Simulation summary

We ran r²SCAN shifted to the HSE06 gap on YBiIrO₆ (P-31c) and found that its calculated optical absorption onset relative to Eg is 0.25 eV, its direct optical absorption onset E_onset at 10 μm⁻¹ is 1.18 eV, its absorption coefficient at 589 nm from direct transitions is 27 per μm and its η_max of an ideal 0.5 μm thick solar cell (direct transitions only) is 23.2 %.
We ran r²SCAN+U+rVV10 shifted to the HSE06 gap on WCl₄ (tungsten(IV) chloride) (P-1) and found that its calculated optical absorption onset relative to Eg is 1.26 eV, its direct optical absorption onset E_onset at 10 μm⁻¹ is 2.67 eV, its absorption coefficient at 589 nm from direct transitions is 0.00 per μm and its η_max of an ideal 0.5 μm thick solar cell (direct transitions only) is 11.2 %.
When CsLiOsH₆ (Cm) is calculated with r²SCAN shifted to the HSE06 gap, the calculated optical absorption onset relative to Eg is 0.76 eV, the direct optical absorption onset E_onset at 10 μm⁻¹ is 3.00 eV, the absorption coefficient at 589 nm from direct transitions is 0.00 per μm and the η_max of an ideal 0.5 μm thick solar cell (direct transitions only) is 3.2 %.
We ran r²SCAN shifted to the HSE06 gap on Y₂S₃ (diyttrium trisulfide) (P2₁/m) and found that its calculated optical absorption onset relative to Eg is 0.61 eV, its direct optical absorption onset E_onset at 10 μm⁻¹ is 3.73 eV, its absorption coefficient at 589 nm from direct transitions is 0.010 per μm and its η_max of an ideal 0.5 μm thick solar cell (direct transitions only) is 8.3 %.